Task: estimate the r²SCAN result for Rb5SiO4(OH) (C2/m).
Answer: Fröhlich polaron constant α of conduction electrons 3.63, polaron binding energy for electrons 140 meV, conduction-band polaron mass 1.1 m₀ and average longitudinal optical (LO) phonon energy 37 meV

Task: estimate the r²SCAN result for spinel Hf<sub>3</sub>N<sub>4</sub>.
Answer: Fröhlich polaron constant α of conduction electrons 0.853, polaron binding energy for electrons 62 meV, conduction-band polaron mass 0.39 m₀, hole polaron coupling constant (Froehlich alpha) 1.31, hole-polaron binding energy E<sub>b</sub> 97 meV and m<sub>pol</sub> (holes) 0.94 m₀

Q: What does r²SCAN give for Sm<sub>4</sub>O<sub>4</sub>Se<sub>3</sub> (Amm2)?
A: The Fröhlich polaron constant α of conduction electrons is 1.37, the polaron binding energy for electrons is 50 meV, the conduction-band polaron mass is 0.35 m₀, the hole polaron coupling constant (Froehlich alpha) is 1.86, the hole-polaron binding energy E<sub>b</sub> is 63 meV and the m<sub>pol</sub> (holes) is 1.2 m₀.

Q: What does r2SCAN+rVV10 and r2SCAN give for MgV<sub>2</sub>O<sub>2</sub>F<sub>8</sub> (C2/m)?
A: The Fröhlich polaron constant α of conduction electrons is 14.3, the hole polaron coupling constant (Froehlich alpha) is 11.9 and the average longitudinal optical (LO) phonon energy is 62 meV.

Q: What does r2SCAN+U give for Sr4NiO6 (R-3c)?
A: The Fröhlich polaron constant α of conduction electrons is 4.27, the polaron binding energy for electrons is 231 meV and the average longitudinal optical (LO) phonon energy is 51 meV.

Task: estimate the r²SCAN result for ScAsO<sub>3</sub> (R3m).
Answer: Fröhlich polaron constant α of conduction electrons 2.37, polaron binding energy for electrons 193 meV, conduction-band polaron mass 2.0 m₀, hole polaron coupling constant (Froehlich alpha) 2.95, hole-polaron binding energy E<sub>b</sub> 243 meV and m<sub>pol</sub> (holes) 3.7 m₀

Task: estimate the r2SCAN+rVV10 and r2SCAN result for Cs<sub>2</sub>YbCl<sub>4</sub> (I4/mmm).
Answer: Fröhlich polaron constant α of conduction electrons 3.99, polaron binding energy for electrons 73 meV, conduction-band polaron mass 1.1 m₀, hole polaron coupling constant (Froehlich alpha) 25.0 and average longitudinal optical (LO) phonon energy 17 meV

Task: estimate the r2SCAN+rVV10 and r2SCAN result for LuOI (P4/nmm).
Answer: Fröhlich polaron constant α of conduction electrons 5.69, hole polaron coupling constant (Froehlich alpha) 3.25, hole-polaron binding energy E<sub>b</sub> 90 meV and average longitudinal optical (LO) phonon energy 26 meV

Q: What does r²SCAN give for Na<sub>2</sub>GeTeO<sub>6</sub> (P-31c)?
A: The Fröhlich polaron constant α of conduction electrons is 1.92, the polaron binding energy for electrons is 135 meV, the conduction-band polaron mass is 0.68 m₀ and the average longitudinal optical (LO) phonon energy is 69 meV.

Q: What does r²SCAN give for Ba<sub>2</sub>PtZrO<sub>6</sub> (Fm-3m)?
A: The Fröhlich polaron constant α of conduction electrons is 1.69, the polaron binding energy for electrons is 110 meV, the hole polaron coupling constant (Froehlich alpha) is 3.26 and the hole-polaron binding energy E<sub>b</sub> is 217 meV.

Task: estimate the r²SCAN result for orthorhombic Cs<sub>2</sub>SO<sub>4</sub>.
Answer: Fröhlich polaron constant α of conduction electrons 3.95, polaron binding energy for electrons 117 meV, conduction-band polaron mass 1.1 m₀ and average longitudinal optical (LO) phonon energy 28 meV

Task: estimate the r2SCAN+rVV10 and r2SCAN result for Ag<sub>2</sub>Al<sub>2</sub>TeSe<sub>3</sub> (C2).
Answer: Fröhlich polaron constant α of conduction electrons 0.336, polaron binding energy for electrons 11 meV, conduction-band polaron mass 0.17 m₀, hole polaron coupling constant (Froehlich alpha) 0.647, hole-polaron binding energy E<sub>b</sub> 20 meV and average longitudinal optical (LO) phonon energy 31 meV

Q: What does r²SCAN give for CaBi<sub>2</sub>PdO<sub>6</sub> (R3)?
A: The Fröhlich polaron constant α of conduction electrons is 2.43, the polaron binding energy for electrons is 102 meV, the conduction-band polaron mass is 1.7 m₀, the hole polaron coupling constant (Froehlich alpha) is 3.28, the hole-polaron binding energy E<sub>b</sub> is 138 meV and the m<sub>pol</sub> (holes) is 3.9 m₀.

Task: estimate the r²SCAN result for Sr<sub>3</sub>YIrO<sub>6</sub> (R-3c).
Answer: Fröhlich polaron constant α of conduction electrons 3.60, polaron binding energy for electrons 185 meV, hole polaron coupling constant (Froehlich alpha) 4.90, hole-polaron binding energy E<sub>b</sub> 265 meV and average longitudinal optical (LO) phonon energy 50 meV

Task: estimate the r2SCAN+rVV10 and r2SCAN result for Rb3ZnBr5 (Pnma).
Answer: Fröhlich polaron constant α of conduction electrons 3.72, polaron binding energy for electrons 55 meV, conduction-band polaron mass 0.86 m₀, hole polaron coupling constant (Froehlich alpha) 9.69 and average longitudinal optical (LO) phonon energy 14 meV

Task: estimate the r2SCAN+rVV10 and r2SCAN result for AgCd<sub>2</sub>GaTe<sub>4</sub> (I-42m).
Answer: Fröhlich polaron constant α of conduction electrons 0.219, polaron binding energy for electrons 4.4 meV, conduction-band polaron mass 0.090 m₀, hole polaron coupling constant (Froehlich alpha) 0.460, hole-polaron binding energy E<sub>b</sub> 9.2 meV and average longitudinal optical (LO) phonon energy 20 meV

Task: estimate the r2SCAN+rVV10 and r2SCAN result for Cs<sub>3</sub>ZnCl<sub>5</sub> (I4/mcm).
Answer: Fröhlich polaron constant α of conduction electrons 3.74, polaron binding energy for electrons 74 meV, conduction-band polaron mass 1.0 m₀ and average longitudinal optical (LO) phonon energy 19 meV

Q: What does r²SCAN give for chalcopyrite ZnGeAs<sub>2</sub>?
A: The Fröhlich polaron constant α of conduction electrons is 0.032, the polaron binding energy for electrons is 1.1 meV, the conduction-band polaron mass is 0.044 m₀, the hole polaron coupling constant (Froehlich alpha) is 0.074, the hole-polaron binding energy E<sub>b</sub> is 2.4 meV and the average longitudinal optical (LO) phonon energy is 33 meV.

Task: estimate the r²SCAN result for Ca(HF<sub>2</sub>)<sub>2</sub> (Fddd).
Answer: Fröhlich polaron constant α of conduction electrons 3.90, polaron binding energy for electrons 387 meV, conduction-band polaron mass 1.4 m₀, hole polaron coupling constant (Froehlich alpha) 12.6 and average longitudinal optical (LO) phonon energy 94 meV

Task: estimate the r²SCAN result for Lu<sub>2</sub>Mo<sub>3</sub>O<sub>12</sub> (C2/c).
Answer: Fröhlich polaron constant α of conduction electrons 4.80, polaron binding energy for electrons 300 meV and average longitudinal optical (LO) phonon energy 58 meV

Q: What does r2SCAN+rVV10 and r2SCAN give for Ca(H2PO2)2 (C2/c)?
A: The Fröhlich polaron constant α of conduction electrons is 5.53, the hole polaron coupling constant (Froehlich alpha) is 6.22 and the average longitudinal optical (LO) phonon energy is 50 meV.